With MACE-MPA-0 (machine-learned potential), we obtain for CaMn$_{2}$O$_{4}$ [C2/c] a unit cell volume of 345.2 Å³ and a number of atoms in the cell of 28.
With r2SCAN+rVV10, we obtain for Mn2AlSi [P4/mmm] a unit cell volume (Z = 1) of 46.30 Å³.